Cs2MgS2 in Ibam, #72 was studied in r²SCAN+rVV10, where its unit cell volume (Z = 4) equals 656.2 Å³.
SnGe4C in P3m1 was studied in PBEsol, where its cell volume V (6 atoms) equals 125.8 Å³.